We ran r2SCAN+rVV10 on Cmcm ZrSi2(010) on P-31m PbSb2O6(10-12) (remark: this method failed a lab check: work of separation) and found that its ideal work of separation is 2.53 J/m².